Formula	Symmetry	Case	Functional	Remark	Surface energy [J m⁻²]
Cd2PbSe3	C2/c	(010) slab, d_slab = 18.5 Å	DFT-LDA	doubtful: it includes the strain energy of another functional's geometry	0.6